Computed values

At the HSE06 hybrid DFT level, the v_Cu defect in Tb3Cu3Sb4 (I-43d, No. 220) (remark: 4f levels left out) shows a (0/-1) acceptor level above the valence band of 0.01 eV and a (0/-1) acceptor level below the conduction band of 0.56 eV. According to r2SCAN meta-GGA, Zr4PdZn (I422, No. 97) has a principal EFG component V_zz at the Zr site of -6.45 ×10²¹ V/m², a Zr quadrupolar asymmetry parameter η_Q of 0.51, a Zr quadrupolar coupling magnitude of 27.4 MHz, a highest Zr NQR frequency of 7.86 MHz, a principal EFG component V_zz at the Pd site of -1.35 ×10²¹ V/m² and a Pd quadrupolar asymmetry parameter η_Q of 0.00. According to r2SCAN meta-GGA, CaY2Pd3Al3 (Amm2, No. 38) has a principal EFG component V_zz at the Ca site of -0.60 ×10²¹ V/m², a Ca quadrupolar asymmetry parameter η_Q of 0.75, a Ca quadrupolar coupling magnitude of 0.594 MHz, a highest Ca NQR frequency of 0.120 MHz, a principal EFG component V_zz at the Y site of -4.09 ×10²¹ V/m² and an Y quadrupolar asymmetry parameter η_Q of 0.78. According to r2SCAN meta-GGA, CuHf4N3 (R-3m, No. 166) has a mean atoms-in-molecules (AIM) charge on Cu of -1.27 e, a mean atoms-in-molecules (AIM) charge on Hf of 1.82 e and a mean atoms-in-molecules (AIM) charge on N of -2.00 e.